* Cs$_3$Y$_3$Zn$_3$BiSe$_8$ (space group No. 1), closely spaced impurity pair: r2SCAN shortest distance between the two Bi atoms 3.143 Å